trigonal AgHg2Cu3 (P-3m1, no. 164); DFT (r2SCAN); lowest optical phonon frequency at Γ (imaginary shown as negative): 50.48 1/cm
AgPS (Pnma), +2.4% biaxial strain in the (001) plane, other dimensions held; PET-OMAD-S (machine-learned potential); lowest optical phonon frequency at Γ (imaginary shown as negative): 26.96 1/cm
Cd2SiS4 (I-42m), +3% uniaxial strain along [100], other dimensions held; DFT (r2SCAN); lowest optical phonon frequency at Γ (imaginary shown as negative): 61.21 1/cm; average electronic part of the relative permittivity: 4.805; mean long-wavelength refractive index: 2.192
La2PdZnAs2O2 (P-4m2), +1.6% uniaxial strain along [100], other dimensions held; MACE-MPA-0 (machine-learned potential); lowest optical phonon frequency at Γ (imaginary shown as negative): 49.24 1/cm
As4S3Te3 (Cm); PET-OMat-S+D3(BJ) (machine-learned potential); lowest optical phonon frequency at Γ (imaginary shown as negative): 14.13 1/cm
orthorhombic LaYPt2 (Amm2, no. 38); HISS; lowest optical phonon frequency at Γ (imaginary shown as negative): 68.65 1/cm
hexagonal lanthanum sesquioxide, under uniaxial strain of +1.5% in the [1-100] direction; DFT-PBEsol; lowest optical phonon frequency at Γ (imaginary shown as negative): 102.9 1/cm; average electronic part of the relative permittivity: 4.889; mean long-wavelength refractive index: 2.211; vs experiment: unstrained La2O3 (P-3m1): electronic permittivity = 4 (refractive index squared), refractive index = 1.89 (at 2000 nm)
Rb2NiBr5 (I4mm); SevenNet-l3i5 (machine-learned potential); lowest optical phonon frequency at Γ (imaginary shown as negative): 31.67 1/cm
hexagonal Ni4GaAs3 (P-6m2, no. 187); DFT-PBEsol; lowest optical phonon frequency at Γ (imaginary shown as negative): 86.69 1/cm
tetragonal NiRu (P4/mmm, no. 123), lattice fixed to that of NiPt; PET-OMat-S (machine-learned potential); lowest optical phonon frequency at Γ (imaginary shown as negative): 153.9 1/cm
hexagonal NbCu2 (P6/mmm, no. 191), at 12 GPa; DFT (r2SCAN) (remark: doubtful); lowest optical phonon frequency at Γ (imaginary shown as negative): 111.7 1/cm
tetragonal BaAgGaGe2 (I-4m2, no. 119); PET-MAD-S 1.6 (machine-learned potential); lowest optical phonon frequency at Γ (imaginary shown as negative): 25.27 1/cm
monoclinic KAgO2 (C2/c, no. 15), +1% biaxial strain parallel to (001); r2SCAN+D4; lowest optical phonon frequency at Γ (imaginary shown as negative): 98.41 1/cm; average electronic part of the relative permittivity: 3.760; mean long-wavelength refractive index: 1.939
1T-NbSe2 (P-3m1), +1.5% uniaxial strain along [1-100]; rVV10; lowest optical phonon frequency at Γ (imaginary shown as negative): 139.9 1/cm
tetragonal NaAgCdGeO4 (I-4, no. 82), lattice fixed to that of NaAgCdPbO4; DFT-PBEsol; lowest optical phonon frequency at Γ (imaginary shown as negative): 26.69 1/cm
cubic MoMnCoZn (F-43m, no. 216); MACE-MPA-0 (machine-learned potential); lowest optical phonon frequency at Γ (imaginary shown as negative): 152.2 1/cm
tetragonal YRu2Ge2 (I4/mmm, no. 139); MACE-MPA-0 (machine-learned potential); lowest optical phonon frequency at Γ (imaginary shown as negative): 89.29 1/cm
hexagonal CaCdAsH (P6_3mc, no. 186), under uniaxial strain of +1% in the [11-20] direction; r2SCAN+D3(BJ); lowest optical phonon frequency at Γ (imaginary shown as negative): 61.57 1/cm; average electronic part of the relative permittivity: 8.196; mean long-wavelength refractive index: 2.863
hexagonal Cu3O (P6_322, no. 182), lattice fixed to that of Cu3N; DFT-PBEsol; lowest optical phonon frequency at Γ (imaginary shown as negative): 61.44 1/cm
trigonal Sn2Ge5Si (P3m1, no. 156); DFT-PBEsol; lowest optical phonon frequency at Γ (imaginary shown as negative): 39.62 1/cm
tetragonal WMo8 (I4/mmm, no. 139), +2.4% biaxial strain parallel to (100); EAM (force field); lowest optical phonon frequency at Γ (imaginary shown as negative): 116.1 1/cm
SnBi4Se7 (P-3m1); r2SCAN+rVV10; lowest optical phonon frequency at Γ (imaginary shown as negative): 15.68 1/cm
hexagonal CsIrTe2 (P6_3/mmc, no. 194); DFT-PBEsol; lowest optical phonon frequency at Γ (imaginary shown as negative): 26.39 1/cm
cubic NbVW2 (Fm-3m, no. 225); DFT-PBEsol; lowest optical phonon frequency at Γ (imaginary shown as negative): 156.3 1/cm; electron-phonon coupling strength λ: 0.282; electronic mean free path at room temperature: 13.07 nm